- NaMoF4 (space group P21/c): r2SCAN+U Néel temperature 4.3 K, magnetic transition temperature from mean-field theory (MFT) 7.8 K, asymptotic Curie temperature -0.46 K, spin-wave bandwidth 2.0 meV, maximum magnon velocity 0.38 km s⁻¹, slowest spin-wave velocity vsw 0.13 km s⁻¹
- Hf2ZrMn (space group Cmcm, orthorhombic): r²SCAN (remark: With all its spins parallel, the crystal lies 21 meV per spin above this order in r2SCAN, which is far less than in the model. So its spins don't follow the model, and none of these values can be relied on) Néel temperature 423 K, magnetic transition temperature from mean-field theory (MFT) 598 K, asymptotic Curie temperature 226 K, spin-wave bandwidth 178 meV, maximum magnon velocity 34 km s⁻¹
- NaCrTiS4 (space group Cm): r²SCAN Néel temperature 45 K, magnetic transition temperature from mean-field theory (MFT) 79 K, asymptotic Curie temperature -7.7 K, spin-wave bandwidth 24 meV, maximum magnon velocity 6.6 km s⁻¹, slowest spin-wave velocity vsw 1.3 km s⁻¹